Computed values

Bi3FeO7 [No. 4]
functional: r²SCAN
mean Fe spin moment together with the spin it induces in its surroundings: 4.9 μB

V2RuGa [No. 71]
functional: r²SCAN
remark: The state that began with all its spins parallel has lost its moments, and lies 5.6 meV per spin above this order in r2SCAN, which is far less than parallel spins do in the model. So its spins don't follow the model, and none of these values can be relied on
mean V spin moment together with the spin it induces in its surroundings: 0.86 μB

CaBi2MnO6 [No. 146]
functional: r2SCAN+U
mean Mn spin moment together with the spin it induces in its surroundings: 3 μB

Mg2MnN3 [No. 36]
functional: r²SCAN
mean Mn spin moment together with the spin it induces in its surroundings: 2 μB